Calculated properties

TM gives Cu₂AlSi (Fm3̄m) a unit-cell volume (Z = 4) of 204.9 Å³ and a volume per atom of 12.81 Å³.
r2SCAN predicts that KNaGa2Ti4O12 (P21/m) has a unit cell volume of 504.8 Å³ and a number of formula units Z of 2.
PBE gives H₂SO₄ (sulphuric acid) (C2/c) a volume of the conventional unit cell of 392.0 Å³, a number of formula units Z of 4 and a volume per atom of 14.00 Å³.
r2SCAN gives In₄Al₂AsSb₅ (P3m1) a cell volume of 385.1 Å³ and a number of atoms in the cell of 12.
SevenNet-l3i5 (machine-learned potential) gives HfGeTi2O8 (P3) a cell volume V (12 atoms) of 300.6 Å³.
PBEsol predicts that CaYCu2Ga4 (Amm2) has a unit cell volume (16 atoms) of 276.9 Å³.
PBEsol predicts that SnGeP₂ (I4̄2d) has a unit cell volume of 344.9 Å³ and a number of atoms in the cell of 16.
r2SCAN+rVV10 gives KPt₂Se₃ (R3̄m) a cell volume (hexagonal axes) of 895.7 Å³ and a number of atoms in the cell of 36.
MACE-MPA-0 (machine-learned potential) gives Ni6Ge2Si (P-62m) a conventional cell volume of 104.6 Å³, a number of atoms in the cell of 9 and a volume per atom of 11.62 Å³.
PET-OMAD-S (machine-learned potential) gives Li₂HPS₄ (P1) a unit cell volume (8 atoms) of 144.7 Å³ and a volume per atom of 18.08 Å³.
PBEsol predicts that CdZnGeO₄ (Imma) has a unit cell volume (Z = 4) of 327.2 Å³.
r2SCAN+D3(BJ) predicts that Bi₃SbSTe₅ (R3m) has a cell volume (hexagonal axes) of 981.9 Å³ and a number of formula units Z of 3.
r2SCAN predicts that Zr₄TiAg (P4/mmm) has a volume of the conventional unit cell (Z = 1) of 127.3 Å³.
r2SCAN+rVV10 gives Tl₃NbSe₄ (I4̄3m) a unit cell volume (16 atoms) of 485.3 Å³.
r2SCAN+rVV10 predicts that Cs₂NbIBr₅ (I4mm) has a unit cell volume of 641.5 Å³ and a number of atoms in the cell of 18.
GFN1-xTB (tight binding) predicts that InGaAl₂P₄ (P3m1) has a conventional cell volume (8 atoms) of 182.7 Å³ and a volume per atom of 22.83 Å³.
r2SCAN predicts that Nb₅Zn (Cmmm) has a unit-cell volume (12 atoms) of 208.3 Å³ and a volume per atom of 17.36 Å³.
LDA gives BaAuSn3 (I4mm) a cell volume V (10 atoms) of 272.3 Å³.
PBEsol predicts that TiTaNb2C4 (I-4m2) has a conventional cell volume of 171.8 Å³, a number of atoms in the cell of 16 and a volume per atom of 10.74 Å³.
PBEsol gives SrCaHfNbO₆ (F4̄3m) a unit-cell volume of 526.8 Å³ and a number of atoms in the cell of 40.
GFN1-xTB (tight binding) predicts that TaWMo₂S₈ (Pmm2) has a volume of the unit cell of 206.2 Å³, a number of formula units Z of 1 and a volume per atom of 17.18 Å³.
PBEsol predicts that AgBO₂ (silver metaborate) (C2/m) has a unit cell volume of 196.4 Å³ and a number of formula units Z of 4.
r2SCAN predicts that α-Na₂PtO₃ has a volume of the unit cell (48 atoms) of 535.2 Å³ and a volume per atom of 11.15 Å³.
LDA predicts that rhombohedral antimony(III) selenide has a volume of the conventional unit cell (hexagonal axes, 15 atoms) of 383.7 Å³ and a volume per atom of 25.58 Å³.
r2SCAN+rVV10 predicts that nickelphosphide (trinickel phosphide) has a unit cell volume (32 atoms) of 337.3 Å³ and a volume per atom of 10.54 Å³.
r2SCAN predicts that HfTiV2O8 (Cmmm) has a cell volume V (24 atoms) of 255.0 Å³ and a volume per atom of 10.63 Å³.
SevenNet-l3i5 (machine-learned potential) gives Mn3CoNi8 (P4/mmm) a conventional cell volume (12 atoms) of 135.1 Å³.
SevenNet-l3i5+D3(BJ) (machine-learned potential) predicts that Mg₄NiO₅ (C2/m) has a volume of the unit cell (20 atoms) of 184.8 Å³ and a volume per atom of 9.239 Å³.
r2SCAN+rVV10 predicts that CeAgAs₂ (P4/nmm) has a unit-cell volume of 170.6 Å³, a number of atoms in the cell of 8 and a volume per atom of 21.33 Å³.
TM predicts that KBr₃ (potassium tribromide) (R3̄m) has a conventional cell volume (hexagonal axes) of 546.5 Å³ and a number of atoms in the cell of 12.
r2SCAN gives MnNi₃Ge₂ (P2₁/m) a unit cell volume (12 atoms) of 150.7 Å³.
r2SCAN predicts that TiAl₂Ge (Pmma) has a volume of the conventional unit cell (Z = 2) of 127.2 Å³.